We ran DFT (r2SCAN) on Na2MgHf2S6 (C2/m, monoclinic) and found that its hydrostatic pressure coefficient of the energy gap is -50.8 meV/GPa, its calculated band-gap deformation potential dE_g/d ln V is 2.12 eV, its calculated derivative of the smallest direct gap with respect to ln V is 1.51 eV and its bulk modulus (K) is 41.7 GPa.
When the (010) surface of Sr6Co(CN2)2N3 (P21212) (ending in half a plane of N over C) is calculated with DFT (r2SCAN), the unoccupied surface-state depth (Ec − Ess) is 0.68 eV and the average surface stress (fxx + fyy)/2 (positive in tension) is 0.2 N/m.
When Mg_i in CsMgH3 (R-3m, rhombohedral) is calculated with hybrid DFT (HSE06) (remark: further charges may be stable), the (2+/1+) level relative to the valence band maximum is 2.65 eV, the (2+/1+) level's depth below the conduction band minimum is 1.02 eV, the (1+/0) level relative to the valence band maximum is 2.84 eV and the (1+/0) level's depth below the conduction band minimum is 0.84 eV.
When BaAl2Si2 (Pnma, orthorhombic) is calculated with DFT (r2SCAN), the ρλ along the worst axis is 434 ×10⁻¹⁶ Ω m².
When Hg4ZnSe2Te3 (R3m) (-3% biaxial strain in the (11-20) plane, other dimensions held) is calculated with GAM, the elastic strain energy is 15.94 meV atom⁻¹ and the mean in-plane stress σ∥ (positive = tensile) is -2.435 GPa.
When V_Pt in Bi2Pt2O7 (Fd-3m, cubic) (reservoirs: phases into which the host would decompose) is calculated with r2SCAN with HSE06 band edges (remark: further charges may be stable), the defect formation energy at the valence band maximum (q = -4) is 6.59 eV.
When Ba2NpRuO6 (Fm-3m, cubic) is calculated with r2SCAN+U, the magnitude of the spin contribution to the neptunium magnetic moment in the presence of SOC is 2.27 Bohr magnetons, the magnitude of the spin contribution to the ruthenium magnetic moment in the presence of SOC is 1.04 Bohr magnetons and the total spin moment M_spin with spin–orbit coupling (SOC) is 0.87 μB per formula unit.
When monoclinic InTaO4 is calculated with DFT (r2SCAN), the distance to the convex hull is 0.0 meV atom⁻¹, the cohesive energy of the solid is 6.25 eV per atom, the density ρ is 8.23 g/cm³ and the formation enthalpy with spin-orbit coupling is -2.628 eV per atom.
When alpha-NaFeO2-type KCeS2 is calculated with r2SCAN+rVV10 shifted to the HSE06 gap, the zero-frequency electronic refractive index is 2.01, the high-frequency dielectric constant is 4.05, the refractive index at 589 nm is 2.08, the Δn (long-wavelength limit) is 0.110, the optical birefringence at 589 nm is 0.133 and the Abbe number (νd) is 19.
We ran DFT (r2SCAN) on Sc4S3 (Cmmm, orthorhombic) and found that its Sc root mean square displacement (1D RMSD) at 298 K is 0.086 Å and its S root mean square displacement (1D RMSD) at 298 K is 0.076 Å.
We ran DFT (r2SCAN) on FrAlO2 (Fd-3m, cubic) and found that its distance to the convex hull is 0.0 meV atom⁻¹, its density ρ is 6.80 g/cm³ and its formation enthalpy with spin-orbit coupling is -2.698 eV per atom.
We ran r2SCAN+SOC on Sr4PS2Cl (I4/mmm, tetragonal) and found that its spin splitting of the valence band is 0.00 meV, its valence-band spin-splitting constant is 0.00 eV Å, its spin-splitting energy ΔE (CB) is 0.00 meV and its spin-splitting parameter α of the conduction band is 0.00 eV Å.